- AgInSSe (R-3m, #166), on the lattice of YAgSSe: MACE-MPA-0 (machine-learned potential) lowest q = 0 optical phonon frequency ν_opt (minus sign if imaginary) -46.61 cm^-1
- Mn5Ir (C2/m): GGA-PBEsol (remark: not the ground state) lowest q = 0 optical phonon frequency ν_opt (minus sign if imaginary) 113.5 cm^-1